Simulation summary

formula; space group; functional; remark; result
rhombohedral Hf₂ZrCu₉; #166; DFT-r2SCAN; -; total magnetic moment 0.97 μB/formula unit
orthorhombic LiWP; #59; DFT-r2SCAN; -; net magnetic moment per f.u. 0.00 μ_B
monoclinic Ta₃Nb₇Si₄B₂; #8; DFT-PBE; -; net moment per formula unit 0.00 μB
tetragonal ZnSeI₄; #82; DFT-r2SCAN; -; magnetic moment 0.00 μB per formula unit
Mn3Ni2RhAs3; Amm2; DFT-r2SCAN; -; net moment per formula unit 0.00 μB
tetragonal Mn₂CuNiSe₄; #111; optB88-vdW; another spin order may be lower; magnetic moment per formula unit 7.00 μB
orthorhombic Cr₂B₉P₁₃; #38; DFT-r2SCAN; -; magnetic moment per formula unit 0.00 μB
monoclinic MgFe₅As₆; #11; DFT-r2SCAN; -; total spin moment 0.00 μB per formula unit
hexagonal Sc₃Ni₇B₂; #194; DFT-r2SCAN; -; total spin moment per formula unit 0.00 μB
tetragonal Co₂CrS₄; #111; vdW-DF-cx; another spin order may be lower; total spin moment per formula unit 1.75 μB
monoclinic Ba₁₆BiP₇O₂₄N₈; #8; r2SCANh; -; total spin moment 0.00 μB/formula unit
orthorhombic Rh₆NiPt; #65; HSEsol; "doubtful; another spin order may be lower"; total spin moment 3.31 μB per formula unit
rhombohedral Ca₃Mn₂O₈; #166; r2SCAN+U; -; net moment per formula unit 0.00 μB
Ca3MnReO7; I4mm; TPSS; "doubtful; another spin order may be lower"; magnetic moment per formula unit 2.93 μB
triclinic Cu₁₄Hg₆CdIn₁₃BS₃₅; #1; r2SCANh; -; magnetic moment per formula unit 0.00 μB
Cs4RbNp3O12; I4/mmm; r2SCAN+U; -; total magnetic moment 0.00 μB/formula unit
rhombohedral MnIn₂Se₂S₂; #160; r2SCAN+rVV10; -; total spin moment 0.00 μB per formula unit
rhombohedral Fe₄CoAl₂; #166; DFT-r2SCAN; -; magnetic moment per formula unit 10.77 μB
triclinic FeAl₂SnO₆; #1; r2SCAN+U; -; net magnetic moment 0.00 μB/formula unit
monoclinic AgZnF₄; #14; DFT-r2SCAN; -; total spin moment per formula unit 0.00 μB
BaPtAl; P63/mmc; vdW-DF3-opt2; -; net moment 0.00 μB/formula unit
CrSnO4; Cmmm; DFT-r2SCAN; -; total magnetic moment per formula unit 2.00 μB
orthorhombic Sc₃AsSe₂; #71; r2SCAN+rVV10; -; net moment per formula unit 0.00 μB
cubic MoCo₄Pt; #216; DFT-PBEsol; -; total magnetization 2.82 μB per formula unit
orthorhombic NdPtGe; #44; DFT-PBE; 4f moments left out; total spin moment 0.00 μB/formula unit
tetragonal AgCuCdSnSe₄; #82; r2SCAN+rVV10; -; total spin moment 0.00 μB/formula unit
tetragonal CdIn₂SnAs₄; #121; DFT-r2SCAN; -; net magnetic moment 0.00 μB per formula unit
NaTaS3; Cmcm; DFT-r2SCAN; -; magnetic moment per formula unit 0.00 μB
orthorhombic Sr₂PtHg; #38; r2SCAN+rVV10; -; total magnetic moment per formula unit 0.00 μB
Ga4AsP3; P-43m; DFT-r2SCAN; -; net moment 0.00 μB/formula unit
cubic MnCo₃C; #221; DFT-r2SCAN; -; net magnetic moment per f.u. 7.69 μ_B
orthorhombic Ca₂CoO₃; #71; DFT-PBEsol; -; net magnetic moment 1.11 μB/formula unit